{"formula": "IrPr2NaO6", "sg": "P21/c, #14", "case": "(001) facet, terminated by PrO over PrO, from the bulk band edges", "xc": "r2SCAN", "remark": "4f levels left out", "E_vac − E_VBM [eV]": 3.2}
{"formula": "SnAg2Se3", "sg": "Imm2, #44", "case": "point defect Sn_i, at the defect's most favorable μ limit", "xc": "r²SCAN+rVV10 with HSE06 band edges", "remark": "further charges may be stable", "ΔEf(q = +1) with the Fermi energy at the VBM [eV]": 1.23, "ΔEf(q = 0) with the Fermi energy at the VBM [eV]": 1.28}
{"formula": "Al2Gd6SiS14", "sg": "P3, #143", "xc": "r2SCAN", "computed minimum direct energy gap [eV]": 2.63}
{"formula": "Ga4ZrHf2", "sg": "I4/mmm, #139", "xc": "r2SCAN", "hafnium 5d density of states at the Fermi energy per eV per hafnium atom": 0.87, "zirconium 4d density of states at the Fermi energy per eV per zirconium atom": 0.92, "gallium 4s density of states at the Fermi energy per eV per gallium atom": 0.009, "gallium 4p density of states at the Fermi energy per eV per gallium atom": 0.16}
{"formula": "CaGe3Se4", "sg": "Pm", "xc": "r2SCAN", "C44 [GPa]": 11.8, "C55 [GPa]": 8.0, "C66 [GPa]": 40.9, "C15 [GPa]": 5.1, "C25 [GPa]": 2.1, "C35 [GPa]": -3.7}
{"formula": "Pr3CeK4S8", "sg": "R-3m, #166", "xc": "r²SCAN+rVV10", "electron effective mass m* [m0]": 0.66}
{"formula": "MnTi3V2P6O24", "sg": "R3, #146", "xc": "r²SCAN+U", "remark": "the magnetic order is undecided", "total magnetic moment per atom [Bohr magnetons per atom]": 0.0}
{"formula": "WSr2N3", "sg": "P-1, #2", "xc": "r2SCAN", "high-frequency edge of the phonon DOS [cm-1]": 914, "ωLO,max at Γ [cm-1]": 912, "average phonon frequency [cm-1]": 303, "equivalent Debye temperature for the first phonon frequency moment [K]": 581, "largest frequency gap in the phonon band structure [cm-1]": 126, "zero-point vibrational energy [meV/atom]": 56.3}
{"formula": "Ba3Sb2P4O16", "sg": "C2/c, #15", "xc": "r2SCAN", "energy above the hull (EAH) [meV/atom]": 0.0, "cohesive energy of the solid [eV/atom]": 5.44, "D_calc [g/cm^3]": 4.60, "formation energy with SOC [eV/atom]": -2.631}
{"formula": "Zn5SeS4", "sg": "R3m", "case": "(11-20) surface", "xc": "r²SCAN+rVV10", "E_vac − E_VBM [eV]": 6.2}
{"formula": "C24H32N10O10Zn", "sg": "P-1", "xc": "r²SCAN+rVV10", "electron DOS mass mde [m0]": 9.8, "effective density of states in the conduction band at 300 K [per cm³]": 7.7e+20, "gap to the next-higher conduction band [eV]": 0.05, "effective mass (holes) [m0]": 20, "hole density-of-states effective mass [m0]": 12, "Nv at 300 K [per cm³]": 1.1e+21}
{"formula": "VZr3Te8", "sg": "C2/m, #12", "xc": "r²SCAN+rVV10", "ρλ along the worst axis [×10⁻¹⁶ Ω m²]": 107, "transport spin polarisation [%]": -49}